DFT results

K3TbGe3O8(OH)2 (Pnma) / DFT-r2SCAN / dNN(O–H) 1.00 Å / dNN(Ge–O) 1.71 Å / dNN(Tb–O) 2.22 Å / dNN(K–O) 2.69 Å
LiScSi2O6 (C2/c), (100)-oriented surface, terminated by a half-occupied layer of O, with O, Si, a half-occupied layer of O and LiSc beneath, from the bulk band edges / DFT-HSE06 / valence band maximum below the vacuum level 9.32 eV
RbNaMnCl6 (P312) / r²SCAN+U+rVV10 / absolute difference between majority- and minority-spin VBM energies 0.00 eV / E_CBM(opposite spin) − E_CBM 1.73 eV
Sc3Co2Ga7 (P2/m) / DFT-r2SCAN / total magnetic moment per atom 0.00 μB per atom
Ca3MgAg8 (R3m) / DFT-r2SCAN / Vzz(Mg) 0.12 ×10²¹ V/m² / EFG asymmetry parameter η at the Mg site 0.00 / Mg quadrupolar coupling magnitude 0.554 MHz / maximum magnesium nuclear quadrupole resonance (NQR) frequency 0.166 MHz
Sr3Ru(CN)3 (P6_3/m), (11-20)-oriented surface, N-terminated, with Sr (out of SrC), N, C (out of SrC), Sr and C beneath / DFT-r2SCAN / specific surface energy 0.65 J m⁻²
Sc5MgZr2 (P-1) / DFT-r2SCAN / heat of formation 0.07 eV/atom
YScPdAg (F-43m) / DFT-r2SCAN / interband contribution to ε2 at 3 eV 3.6 / interband contribution to ε2 at 5 eV 7.5
ZrRhSi (P2_1/m) / DFT-r2SCAN / volume per atom 16.0 A^3/atom
Li3CoO3 (P-1) / DFT-HSE06 / calculated bandgap 3.34 eV
KLi2Sc3S6 (C2/m) / DFT-r2SCAN / volume per atom 20.3 A^3/atom
Ba3Ca2Au4Zn2 (P-3m1) / DFT-r2SCAN / unscreened Drude plasma energy 3.06 eV / lowest principal unscreened plasma frequency 2.55 eV / lowest volume plasmon energy Ep 3.69 eV / width of the transparency window above the plasmon 0.00 eV / LSPR quality factor −ε′/ε″ (λ = 633 nm) 1.0 / fraction of incident sunlight absorbed by an opaque specimen 33 %
Sr4SnSe5 (I4) / r²SCAN and r²SCAN+rVV10 / static relative permittivity 18.6
CrIrF6 (R-3) / r²SCAN+U shifted to the HSE06 gap / E_onset (direct absorption, α = 1/μm) 3.64 eV / calculated absorption onset relative to the band gap 0.14 eV / E_onset (direct absorption, α = 10/μm) 3.95 eV / optical absorption coefficient for vertical transitions at a wavelength of 589 nm 0.00 per μm / maximum theoretical PV efficiency for a 0.5-micrometer-thick absorber (direct absorption only) 0.7 %
BaPtCuZn (R3m) / DFT-r2SCAN / bandwidth of hyperbolic dispersion 0.00 eV / mean ε2 over 800–2500 nm (interband only, no Drude term) 33
Pd4Zn3In (R-3m) / DFT-r2SCAN / mean Bader effective charge QB of Pd -0.52 e / mean Bader effective charge QB of Zn 0.47 e / mean Bader effective charge QB of In 0.68 e
palmierite-type Ba3Nb2O8 (R-3m) / DFT-r2SCAN / elongation of the equilibrium crystal shape 1.08 / flatness of the equilibrium crystal habit 1 / largest {hkl} Wulff area fraction 29 % / surface energy weighted by Wulff facet area fractions 0.635 J m⁻² / nanoparticle formation energy (size 5 nm) -3.075 eV/atom / particle sphericity from the Wulff construction 0.96
TaRhSi (Pnma) / r²SCAN + spin-orbit coupling (remark: The undoped crystal's own electrons and holes change the coefficient by 10 μV/K or more up to 10²¹ per cm³ at 300 K, up to 10²¹ at 600 K and up to 10²¹ at 900 K, and the second set's often at heavier doping and lower temperature too. Those values hang on the overlap, and on giving electrons and holes the same relaxation time. HSE06 gives these bands no gap) / intrinsic a-axis conductivity normalised by the relaxation time τ at 300 K 46 ×10¹⁸ per Ω m s / intrinsic a-axis conductivity normalised by the relaxation time τ at 600 K 48 ×10¹⁸ per Ω m s / intrinsic a-axis conductivity normalised by the relaxation time τ at 900 K 51 ×10¹⁸ per Ω m s / conductivity-to-relaxation-time ratio (undoped, b direction, 300 K) 68 ×10¹⁸ per Ω m s / conductivity-to-relaxation-time ratio (undoped, b direction, 600 K) 73 ×10¹⁸ per Ω m s / conductivity-to-relaxation-time ratio (undoped, b direction, 900 K) 79 ×10¹⁸ per Ω m s
RbPu(AsO4)2 (C2/m) / r²SCAN+U / heat of formation -1.98 eV/atom
hexagonal AuSn(0001)/orthorhombic AlGaN2(100) [wurtzite (11-20)] / r²SCAN+rVV10 / shortest nearest-neighbor distance across the interface 2.15 Å / dipole-induced potential shift at the interface -0.0574 eV
RbGaGeCl6 (P312) / MACE-MPA-0 (machine-learned potential) / volume per atom 32.6 A^3/atom
Ta2V3 (Fmmm) / DFT-HSE06 / lowest optical-branch frequency at the BZ center (negative for an imaginary mode) 48.03 1/cm
TaIrCo (P6_3/mmc) / DFT-HSE06 / lowest optical-branch frequency at the BZ center (negative for an imaginary mode) 116.0 1/cm
Ni7Zn6Ge2 (Fd-3m) / DFT-r2SCAN / B0 159 GPa
BaPdAg2 (R-3m) / DFT-PBEsol / density of electronic states g(E) within roughly 0.2 eV on either side of the Fermi level 0.406 states/eV per atom / mean magnitude of the group velocity on the Fermi surface 6.240 10⁵ m/s
Sr2HfFeO6 (Fm-3m) / HSE12 / highest spin magnetic moment among all atomic sites 1.803 Bohr magnetons
AcMg2VN4 (Pmn2_1) / r²SCAN shifted to the HSE06 gap / long-wavelength limit of the optical refractive index n∞ 2.41 / optical permittivity ε_opt 5.80 / refractive index at 589 nm 2.53 / Δn (long-wavelength limit) 0.059 / birefringence at 589 nm 0.068 / Abbe no. 15
Y2MgSnN (P4/mmm) / DFT-r2SCAN / Vzz(Y) -15.7 ×10²¹ V/m² / EFG asymmetry parameter η at the Y site 0.20 / Vzz(Mg) -2.95 ×10²¹ V/m² / EFG asymmetry parameter η at the Mg site 0.00 / Mg quadrupolar coupling magnitude 14.2 MHz / maximum magnesium nuclear quadrupole resonance (NQR) frequency 4.26 MHz
SrNiZn (P-6m2) / DFT-r2SCAN / Ni quadrupolar coupling magnitude 4.43 MHz / maximum nickel nuclear quadrupole resonance (NQR) frequency 2.21 MHz / Vzz(Zn) 6.28 ×10²¹ V/m² / EFG asymmetry parameter η at the Zn site 0.00 / Zn quadrupolar coupling magnitude 18.5 MHz / maximum zinc nuclear quadrupole resonance (NQR) frequency 5.55 MHz
ordered MgHfAs0.5P1.5 (Pm), under 6 GPa pressure / DFT-r2SCAN / density of electronic states g(E) within roughly 0.2 eV on either side of the Fermi level 0.141 states/eV per atom
SrMg3SiN4 (I41/a), Sr on Mg's site, site 16f at 0.03 0.4 0.06 / r²SCAN with HSE06 band edges / PL FWHM (300 K, electron capture, initial charge +1) 0.60 eV
CsRb2GdF6 (C2/m) / DFT-r2SCAN / hole effective mass at 8° from the normal to the bc plane 13 m0 / effective mass of holes at 8° to the c-axis 26 m0 / b-axis hole effective mass 28 m0